Simulation summary

formula & symmetry & theory & unit-cell volume [Å³] & number of formula units Z & volume per atom [Å³] \\
\hline
RbCrTe3 & P63/mmc & GGA-PBE & 339.3 & 2 & 33.93 \\